Calculated properties

When hexagonal AlScSi [P-62m] is calculated with DFT (r2SCAN), the Fermi-level density of states is 0.38 per eV per atom.
When orthorhombic TaYO<sub>4</sub> [Cmc2<sub>1</sub>] is calculated with r2SCAN with spin–orbit coupling, the hole-band spin splitting is 2 meV and the spin splitting of the conduction band is 0.00 meV.